Simulation summary

YMg2Ga3 [P-3m1]
functional: DFT (r2SCAN)
Bader partial charge averaged over Y sites: 1.48 e
Bader partial charge averaged over Mg sites: 1.52 e
Bader partial charge averaged over Ga sites: -1.50 e

monoclinic ZrFeAl2 [P2_1/m, #11]
functional: DFT (r2SCAN)
Bader partial charge averaged over Zr sites: 1.36 e
Bader partial charge averaged over Fe sites: -2.49 e
Bader partial charge averaged over Al sites: 0.57 e